compound	symmetry	method	remark	result
SnTc(PO4)2	No. 12	r²SCAN	-	E_hull 56 meV per atom; cohesion energy 5.27 eV atom⁻¹; density ρ 4.32 g/cc; formation energy per atom including spin-orbit coupling -2.013 eV atom⁻¹
K2Hg2Te2S	C2/m	r²SCAN+rVV10	-	E_hull 31 meV per atom; cohesion energy 2.33 eV atom⁻¹; density ρ 5.55 g/cc; formation energy per atom including spin-orbit coupling -0.709 eV atom⁻¹
KCoTeO6	No. 149	r²SCAN+U	-	E_hull 103 meV per atom; density ρ 4.06 g/cc; formation energy per atom including spin-orbit coupling -1.121 eV atom⁻¹
Rb2Na4P6O18·6H2O	No. 2	r²SCAN	-	E_hull 34 meV per atom; cohesion energy 4.45 eV atom⁻¹; density ρ 2.49 g/cc
PbCm2Si2S8	No. 9	r²SCAN	-	E_hull 0.0 meV per atom; cohesion energy 4.70 eV atom⁻¹; density ρ 5.47 g/cc; M_tot 14 μB per formula unit; formation energy per atom including spin-orbit coupling -1.337 eV atom⁻¹
CsMnRu2O8	P-1	r²SCAN	-	E_hull 140 meV per atom; cohesion energy 4.55 eV atom⁻¹; density ρ 4.25 g/cc
C11H9NO4	No. 2	r²SCAN+rVV10	-	E_hull 176 meV per atom; cohesion energy 5.25 eV atom⁻¹; density ρ 1.59 g/cc
SrPbSnBr6	No. 102	r²SCAN+rVV10	-	E_hull 63 meV per atom; cohesion energy 3.31 eV atom⁻¹; density ρ 4.41 g/cc; formation energy per atom including spin-orbit coupling -1.336 eV atom⁻¹
lithium strontium phosphate	No. 169	r²SCAN	-	E_hull 13 meV per atom; cohesion energy 5.52 eV atom⁻¹; density ρ 3.55 g/cc
RaP2	No. 14	r²SCAN+rVV10	-	E_hull 0.0 meV per atom; cohesion energy 3.85 eV atom⁻¹; density ρ 5.64 g/cc; formation energy per atom including spin-orbit coupling -0.927 eV atom⁻¹
Li4Dy3BiS8	No. 166	r²SCAN	4f levels left out	E_hull 3 meV per atom; density ρ 4.92 g/cc; formation energy per atom including spin-orbit coupling -1.781 eV atom⁻¹
Sr2MnNbO6	No. 12	r²SCAN+U	-	E_hull 0.0 meV per atom; density ρ 5.55 g/cc
K2AcNpS4	P2/m	r²SCAN+rVV10	-	E_hull 11 meV per atom; cohesion energy 4.92 eV atom⁻¹; density ρ 4.81 g/cc; formation energy per atom including spin-orbit coupling -2.028 eV atom⁻¹
AgTiPS5	No. 2	r²SCAN+rVV10	-	E_hull 9 meV per atom; cohesion energy 4.10 eV atom⁻¹; density ρ 3.20 g/cc
orthorhombic perovskite samarium scandate	-	r²SCAN	4f levels left out	E_hull 0.0 meV per atom; density ρ 6.37 g/cc
K3NpSb2Se6	No. 12	r²SCAN+rVV10	-	E_hull 16 meV per atom; cohesion energy 3.59 eV atom⁻¹; density ρ 5.05 g/cc; formation energy per atom including spin-orbit coupling -1.125 eV atom⁻¹
Rb2VI4Br2	No. 12	r²SCAN+U+rVV10	-	E_hull 94 meV per atom; density ρ 4.52 g/cc; formation energy per atom including spin-orbit coupling -1.090 eV atom⁻¹
Li2ScPuTe4	No. 10	r²SCAN+rVV10	-	E_hull 25 meV per atom; cohesion energy 3.98 eV atom⁻¹; density ρ 6.08 g/cc; formation energy per atom including spin-orbit coupling -1.318 eV atom⁻¹
CsBe2Br5	No. 5	r²SCAN+rVV10	-	E_hull 0.0 meV per atom; cohesion energy 3.41 eV atom⁻¹; density ρ 3.99 g/cc
KTl2Br4	P2/m	r²SCAN+rVV10	-	E_hull 104 meV per atom; cohesion energy 2.70 eV atom⁻¹; density ρ 4.64 g/cc; formation energy per atom including spin-orbit coupling -1.008 eV atom⁻¹
Rb2Np3RuO12	No. 2	r²SCAN+U	-	E_hull 54 meV per atom; density ρ 6.21 g/cc
AmMoO4	C2/c	r²SCAN+U	Five compounds that might be among its lowest competing phases went uncalculated, so the energy above the hull may be too low	E_hull 20 meV per atom
Tl5BiSe4	No. 12	r²SCAN+rVV10	-	E_hull 26 meV per atom; cohesion energy 2.95 eV atom⁻¹; density ρ 8.40 g/cc; formation energy per atom including spin-orbit coupling -0.355 eV atom⁻¹
Ba6Co25S27	No. 2	r²SCAN	-	E_hull 63 meV per atom; cohesion energy 4.43 eV atom⁻¹; density ρ 4.98 g/cc
C13H13F3N2O4S	No. 2	r²SCAN+rVV10	-	E_hull 283 meV per atom; cohesion energy 4.81 eV atom⁻¹; density ρ 1.68 g/cc
Ba2Sr3As4	No. 14	r²SCAN+rVV10	-	E_hull 0.0 meV per atom; cohesion energy 3.88 eV atom⁻¹; density ρ 4.94 g/cc
TbErO2(O2)	No. 8	r²SCAN	4f levels left out	E_hull 5 meV per atom; density ρ 8.51 g/cc
SrSn2S4	No. 62	r²SCAN+rVV10	-	E_hull 83 meV per atom; cohesion energy 4.05 eV atom⁻¹; density ρ 3.69 g/cc; formation energy per atom including spin-orbit coupling -1.016 eV atom⁻¹
NaCaAs	F-43m	r²SCAN+rVV10	-	E_hull 8 meV per atom; cohesion energy 3.18 eV atom⁻¹; density ρ 2.80 g/cc
Ra3Y2Cu2PtO10	No. 12	r²SCAN	-	E_hull 0.0 meV per atom; cohesion energy 5.37 eV atom⁻¹; density ρ 8.27 g/cc; formation energy per atom including spin-orbit coupling -2.346 eV atom⁻¹
Ca2LuBiO6	No. 14	r²SCAN	-	E_hull 0.0 meV per atom; cohesion energy 5.46 eV atom⁻¹; density ρ 6.90 g/cc; formation energy per atom including spin-orbit coupling -2.631 eV atom⁻¹
MgGaBO4	No. 63	r²SCAN	-	E_hull 98 meV per atom; cohesion energy 5.64 eV atom⁻¹; density ρ 4.47 g/cc